Simulation summary

AM05 predicts that AgY2Cd (Fm-3m) has a volume of the unit cell of 385.8 Å³ and a number of atoms in the cell of 16.